Computed values

KInSe2 [C2/c] by HSE06 → E_form -1.04 eV/atom
Ta5Nb5Ru2 [P2/c], 2 + 2 superlattice by SCAN+rVV10 (remark: doubtful: it includes the strain energy of another functional's geometry) → E_form -0.22 eV/atom
Ca2LaN2 [R-3m] by PBEsol → E_form -1.03 eV/atom
NiRh4Ge2 [R-3m] by r²SCAN → E_form -0.40 eV/atom
Ca2Cd2P3 [C2/m] by HSE06 → E_form -0.77 eV/atom
Ba2WF8 [C2/m] by r2SCAN+U → E_form -3.54 eV/atom
Cs3LiSr6Si16 [I-42d] by r²SCAN → E_form -0.19 eV/atom
MgZr3N [Cmcm] by r²SCAN → E_form -0.80 eV/atom